1. Sc2Ba2O5 (space group Pbam): r²SCAN formation energy per atom -3.4 eV per atom
2. TiSi(101)/Si(001) interface with Y substituted for Ti, 1.69×10¹⁴ per cm²: HSE06 (remark: another sort of site lies lower; an idealized interface; the same calculation in r2SCAN failed its lab check) electron Schottky barrier height 0.52 eV, hole Schottky barrier height 0.64 eV
3. Hg3S2I2 (space group Imma): r²SCAN+rVV10 me*[010] 0.24 mₑ, electron effective mass along the a axis 0.24 mₑ, electron effective mass along c 0.27 mₑ
4. CuPd4La (space group P-6m2): r²SCAN Vzz(La) 8.69 ×10²¹ V/m², ηQ(La) 0.00, size of the La NMR quadrupolar coupling CQ 43.3 MHz, highest La NQR frequency 9.28 MHz, Vzz(Cu) -5.33 ×10²¹ V/m², ηQ(Cu) 0.00
5. La3Y5Se8 (space group R-3m): r²SCAN+rVV10 worst-axis ρ0λ 13.9 ×10⁻¹⁶ Ω m²
6. L12 PtNi3 (space group Pm-3m), +2% biaxial strain in the (110) plane, other dimensions held: PBEsol min. optical phonon freq. at Γ (imag. as negative) 144.4 cm⁻¹
7. CuMoTi2 (space group P4/mmm): r²SCAN crystal density 7.00 g/cm3, energy relative to competing phases 7 meV per atom, DOS at the Fermi level 0.92 per eV per atom
8. Nb2TaLiNa2O6 (space group P6_3/mmc): HSE06 computed Eg (direct) 2.26 eV
9. CaGeB2O6 (space group R-3): r²SCAN shear modulus 75 GPa, Young's modulus 192 GPa
10. Zr5YP6 (space group C2/m): r²SCAN C44 112 GPa, C55 111 GPa, C66 80.9 GPa, C15 -41.4 GPa, C25 41.4 GPa, C35 0.5 GPa
11. face-centered cubic Pd(111) with a tetragonal Ni2B(101) overlayer: r²SCAN+rVV10 work of separation W_sep 4.13 J/m², minimum distance across the interface d_min 2.11 Å, work function of Ni2B minus that of Pd -0.31 eV
12. Zr5ScP6 (space group C2/m): r²SCAN plasma energy ħω_p 5.06 eV, Fermi-surface rms average of vF 6.63 ×10⁵ m/s, product of electrical resistivity ρ and carrier mean free path λ 13.6 ×10⁻¹⁶ Ω m², minimum plasma frequency 4.53 eV, max. plasma freq. 5.33 eV, ρλ product along the best axis 12.2 ×10⁻¹⁶ Ω m²
13. ZrTm3Li3S8 (space group R-3m): r²SCAN shifted to the HSE06 gap n(E ⊥ c) at 589 nm 2.62, RI at 589 nm (along c) 2.42
14. MoSBr (space group F-43m): r²SCAN (remark: signs depend on the cell's orientation) SHG tensor component d14 31.3 pm/V
15. CeLa2K3O6 (space group C2/m): r²SCAN+U magnetization 0.053 T
16. KSH (space group P2_1/m): GW (G₀W₀@r²SCAN) computed energy band gap 6.0 eV